DFT results

DFT-r2SCAN run on InZn2Pd2 [P4/mbm] finished: electrons per atom (filled shells, In 5p) = 2.4, band centre from the Fermi level (filled shells, In 5p) = -3.63 eV